Calculated properties

derived from perturbation theory for the dielectric response (r2SCAN) gives lutetium oxyiodide in No. 12 a difference between the two largest principal indices of 0.049.